Simulation summary

trigonal Rb3C6F2 [P-3m1] by DFT (r2SCAN) → plasma energy (minimum over polarisation directions) 1.09 eV, principal plasma energy ratio ħω_p,mid/ħω_p,max 1, solar absorption efficiency of a flat surface 53 %, light transmittance τv of a layer of thickness 10 nm under daylight illumination 95 %, localised surface plasmon Q factor (−ε1/ε2) for 633 nm light 0.88, reflectance R at λ = 633 nm 56 %